## ordered CuBr0.25Cl0.75 [P-43m]
PBE results
hole effective mass mh* harmonically averaged over directions: 0.690 m₀
VRH shear modulus G: 11.24 GPa
Young's modulus (Voigt–Reuss–Hill average): 31.21 GPa
ω_max(Γ) of the simulation cell: 219.3 cm-1
mixing energy relative to CuBr and CuCl in the F-43m structure: 2.790 meV/atom
Voigt-Reuss-Hill Poisson ratio ν_VRH: 0.389